Calculated properties

formula	space group	experiment	theory	diffusion Monte Carlo cohesive energy [eV/atom]
Li2O	Fm-3m, no. 225	cohesive energy = 1168 kJ/mol (atomization energy of the solid)	diffusion Monte Carlo on cohesion (with LDA's fixed nodes)	4.03